Computed values

Compound; Space group; Method; Remark; Hole self-trapping energy [eV]
H2SiCO; Cmc21; r²SCAN+rVV10; no self-trapped carrier was found; 0.00